[r2SCAN+rVV10 with HSE06 band edges] ScSbSe3 (#160), antimony-on-selenium antisite, 3a site at x = 0, y = 0, z = 0.82, growth conditions giving the lowest defect formation energy: formation energy with Fermi level at valence band top (charge 0) = 0.37 eV, formation energy with Fermi level at valence band top (charge -1) = 0.38 eV
[r2SCAN with HSE06 band edges] Ga3AlO6 (#2), chlorine replacing oxygen, 2i site at (0.23, 0.33, 0.39), under the growth conditions most favorable for the defect (remark: further charges may be stable): formation energy with Fermi level at valence band top (charge +1) = -1.61 eV, formation energy with Fermi level at valence band top (charge 0) = 2.98 eV
[r2SCAN with HSE06 band edges] bismite (bismuth oxide), interstitial bismuth, at the defect's most favorable μ limit: formation energy with Fermi level at valence band top (charge +3) = -1.60 eV, formation energy with Fermi level at valence band top (charge +1) = 2.29 eV, formation energy with Fermi level at valence band top (charge 0) = 4.78 eV, formation energy with Fermi level at valence band top (charge -1) = 6.93 eV
[r2SCAN with HSE06 band edges] TiSn7O16 (Immm), interstitial O, in the growth that favours it most (remark: further charges may be stable): formation energy with Fermi level at valence band top (charge 0) = 3.33 eV, formation energy with Fermi level at valence band top (charge -1) = 6.68 eV, formation energy with Fermi level at valence band top (charge -2) = 9.46 eV
[r2SCAN with HSE06 band edges] YSc5N6 (#12), promethium replacing yttrium, at the defect's most favorable μ limit: formation energy with Fermi level at valence band top (charge 0) = 0.69 eV
[r2SCAN with HSE06 band edges] Mg2Ge3O8 (C2/m), Al on Ge's site, site 2a at 0 0 0, in the growth that favours it most (remark: further charges may be stable): formation energy with Fermi level at valence band top (charge 0) = 1.60 eV, formation energy with Fermi level at valence band top (charge -1) = 3.14 eV
[r2SCAN with HSE06 band edges] Pb2B2O5 (P1), O vacancy, site 1a at 0.9 0.43 0.41, in the growth that favours it most (remark: further charges may be stable): formation energy with Fermi level at valence band top (charge +2) = -3.62 eV, formation energy with Fermi level at valence band top (charge +1) = -1.07 eV, formation energy with Fermi level at valence band top (charge 0) = 1.28 eV, formation energy with Fermi level at valence band top (charge -1) = 4.60 eV, formation energy with Fermi level at valence band top (charge -2) = 7.91 eV
[r2SCAN with HSE06 band edges] double perovskite Sr2DyNbO6, dysprosium-on-strontium antisite, at the defect's most favorable μ limit (remark: further charges may be stable): formation energy with Fermi level at valence band top (charge +1) = -3.36 eV, formation energy with Fermi level at valence band top (charge 0) = 0.89 eV
[r2SCAN+rVV10 with HSE06 band edges] HfS2 (P63/mmc), O on S's site, in the growth that favours it most: formation energy with Fermi level at valence band top (charge 0) = 0.58 eV
[r2SCAN with HSE06 band edges] Mg2GeSiN4 (#31), germanium-on-silicon antisite, at the defect's most favorable μ limit: formation energy with Fermi level at valence band top (charge 0) = 0.06 eV
[r2SCAN+rVV10 with HSE06 band edges] AgMg2AlSe4 (#121), scandium replacing magnesium, at the defect's most favorable μ limit (remark: further charges may be stable): formation energy with Fermi level at valence band top (charge +1) = -0.36 eV, formation energy with Fermi level at valence band top (charge 0) = 1.83 eV, formation energy with Fermi level at valence band top (charge -1) = 5.02 eV
[r2SCAN with HSE06 band edges] ullmannite-type BiIrS, phosphorus replacing sulfur, at the defect's most favorable μ limit: formation energy with Fermi level at valence band top (charge 0) = 1.69 eV, formation energy with Fermi level at valence band top (charge -1) = 1.71 eV
[r2SCAN+rVV10 with HSE06 band edges] HgCd3Se4 (#31), vacancy on the selenium sublattice, 2a site at x = 0, y = 0.83, z = 0.13, growth conditions giving the lowest defect formation energy (remark: further charges may be stable): formation energy with Fermi level at valence band top (charge +2) = 0.41 eV, formation energy with Fermi level at valence band top (charge 0) = 1.55 eV
[r2SCAN with HSE06 band edges] Sr(SCN)2 (C2/c), F on S's site, in equilibrium with the phases into which the crystal would decompose: formation energy with Fermi level at valence band top (charge +1) = 2.15 eV, formation energy with Fermi level at valence band top (charge 0) = 3.17 eV, formation energy with Fermi level at valence band top (charge -1) = 4.20 eV
[r2SCAN with HSE06 band edges] barium zinc niobate (#164), cobalt replacing zinc, at the defect's most favorable μ limit (remark: further charges may be stable): formation energy with Fermi level at valence band top (charge +3) = -4.58 eV, formation energy with Fermi level at valence band top (charge +2) = -3.41 eV, formation energy with Fermi level at valence band top (charge +1) = -2.06 eV, formation energy with Fermi level at valence band top (charge -1) = 3.46 eV
[r2SCAN+rVV10 with HSE06 band edges] SrAgScTe3 (#62), vacancy on the scandium sublattice, at the defect's most favorable μ limit (remark: further charges may be stable): formation energy with Fermi level at valence band top (charge +1) = 2.08 eV, formation energy with Fermi level at valence band top (charge -1) = 2.23 eV, formation energy with Fermi level at valence band top (charge -2) = 2.29 eV, formation energy with Fermi level at valence band top (charge -3) = 2.67 eV